According to r2SCAN+rVV10, AgP$_{3}$Se$_{6}$ (C2) has a formation energy relative to the convex hull of 13 meV/atom, a cohesive energy (E$_{coh}$) of 3.08 eV/atom and a density of 4.69 g/cm³.
According to r2SCAN+rVV10, C$_{20}$H$_{8}$CoN$_{6}$S$_{8}$ (P$\bar{1}$) has a formation energy relative to the convex hull of 363 meV/atom, a cohesive energy (E$_{coh}$) of 5.16 eV/atom and a density of 1.86 g/cm³.
According to r²SCAN, Na$_{2}$BeS$_{2}$ (Ibam) has a formation energy relative to the convex hull of 0.0 meV/atom, a cohesive energy (E$_{coh}$) of 3.66 eV/atom and a density of 2.16 g/cm³.
At the r²SCAN level, KDyP$_{4}$O$_{12}$ (C2/c) (remark: 4f levels left out) shows a formation energy relative to the convex hull of 0.0 meV/atom and a density of 3.67 g/cm³.
According to r²SCAN, CaN (C2/m) has a formation energy relative to the convex hull of 0.0 meV/atom, a cohesive energy (E$_{coh}$) of 4.29 eV/atom and a density of 2.56 g/cm³.
According to r²SCAN, Na$_{2}$InCrSe$_{4}$ (P2/m) has a formation energy relative to the convex hull of 21 meV/atom, a cohesive energy (E$_{coh}$) of 3.31 eV/atom and a density of 4.88 g/cm³.
At the r2SCAN+U level, CaLa2CoO6 (P-1) shows a formation energy relative to the convex hull of 43 meV/atom and a density of 6.13 g/cm³.
At the r2SCAN+rVV10 level, Cs$_{2}$PbSn$_{2}$Se$_{4}$ (C2/m) shows a formation energy relative to the convex hull of 20 meV/atom, a cohesive energy (E$_{coh}$) of 3.37 eV/atom, a density of 5.59 g/cm³ and an energy of formation including the spin-orbit interaction of -0.853 eV/atom.
At the r2SCAN+U+rVV10 level, Fe2IrBr8 (Cm) shows a formation energy relative to the convex hull of 98 meV/atom, a density of 4.91 g/cm³ and an energy of formation including the spin-orbit interaction of -0.508 eV/atom.
At the r2SCAN+rVV10 level, GdAuSnTe$_{3}$ (Cmcm) shows a formation energy relative to the convex hull of 60 meV/atom, a cohesive energy (E$_{coh}$) of 3.92 eV/atom, a density of 8.17 g/cm³ and an energy of formation including the spin-orbit interaction of -0.729 eV/atom.
Experiment gives K3MnO4 (phase not stated) a density of 2.78 g/cm³. At the r2SCAN+U level, K$_{3}$MnO$_{4}$ (I$\bar{4}$2m) shows a formation energy relative to the convex hull of 67 meV/atom and a density of 2.68 g/cm³.
At the r2SCAN+rVV10 level, Na$_{3}$Tl$_{2}$I$_{5}$ (R$\bar{3}$m) shows a formation energy relative to the convex hull of 15 meV/atom, a cohesive energy (E$_{coh}$) of 2.69 eV/atom, a density of 5.08 g/cm³ and an energy of formation including the spin-orbit interaction of -1.115 eV/atom.
At the r²SCAN level, Ti$_{2}$Mn$_{2}$Ir$_{2}$GaSi (P$\bar{4}$m2) shows a formation energy relative to the convex hull of 100 meV/atom, a cohesive energy (E$_{coh}$) of 5.34 eV/atom, a density of 10.82 g/cm³ and an energy of formation including the spin-orbit interaction of -0.634 eV/atom.
At the r2SCAN+rVV10 level, Fr$_{2}$LiAs (Cmcm) shows a formation energy relative to the convex hull of 0.0 meV/atom, a density of 5.72 g/cm³ and an energy of formation including the spin-orbit interaction of -0.550 eV/atom.
At the r2SCAN+rVV10 level, C30H41KO6Si (R3m) shows a formation energy relative to the convex hull of 255 meV/atom, a cohesive energy (E$_{coh}$) of 4.61 eV/atom and a density of 1.19 g/cm³.
According to r2SCAN+rVV10, SrGe3Cl8 (Cm) has a formation energy relative to the convex hull of 119 meV/atom, a cohesive energy (E$_{coh}$) of 3.39 eV/atom and a density of 2.94 g/cm³.
According to r2SCAN+U, Cu$_{2}$F$_{3}$ (P$\bar{1}$) has a formation energy relative to the convex hull of 111 meV/atom and a density of 4.87 g/cm³.
According to r2SCAN+rVV10, C$_{12}$H$_{22}$CaO$_{14}$ (C2) has a formation energy relative to the convex hull of 182 meV/atom, a cohesive energy (E$_{coh}$) of 4.59 eV/atom and a density of 1.81 g/cm³.
At the r²SCAN level, KOsF$_{6}$ (R$\bar{3}$) shows a formation energy relative to the convex hull of 0.0 meV/atom, a cohesive energy (E$_{coh}$) of 4.19 eV/atom, a density of 4.87 g/cm³ and an energy of formation including the spin-orbit interaction of -2.409 eV/atom.
According to r²SCAN, Cs$_{2}$PO$_{3}$F (Pnma) has a formation energy relative to the convex hull of 0.0 meV/atom, a cohesive energy (E$_{coh}$) of 4.63 eV/atom and a density of 4.12 g/cm³.
According to r2SCAN+rVV10, BaGd$_{2}$Cl$_{8}$ (C2/m) has a formation energy relative to the convex hull of 21 meV/atom, a cohesive energy (E$_{coh}$) of 4.71 eV/atom and a density of 4.48 g/cm³.
Measurements on Fe2O(PO4) (α, Pnma) find a density of 4.039 g/cm³ (single crystal). According to r2SCAN+U, Fe2O(PO4) (C2/c) has a formation energy relative to the convex hull of 2 meV/atom and a density of 4.11 g/cm³.
At the r2SCAN+rVV10 level, Cs2RbCa2Cl7 (I4/mmm) shows a formation energy relative to the convex hull of 19 meV/atom, a cohesive energy (E$_{coh}$) of 3.94 eV/atom and a density of 2.87 g/cm³.
At the r2SCAN+rVV10 level, CsIn7S9 (Pmmn) shows a formation energy relative to the convex hull of 0.0 meV/atom, a cohesive energy (E$_{coh}$) of 3.63 eV/atom and a density of 4.65 g/cm³.